DFT results

| Crystal | Space group | Theory | Refractive index at 589 nm (along a) | Refractive index at 589 nm (along b) | Refractive index at 589 nm (along c) |
|---|---|---|---|---|---|
| HoWB4 | Pbam, orthorhombic | r2SCAN shifted to the HSE06 gap | 3.56 | 4.12 | 3.74 |
| SrAcCuO4 | Cmcm, orthorhombic | r2SCAN shifted to the HSE06 gap | 4.06 | 2.91 | 4.50 |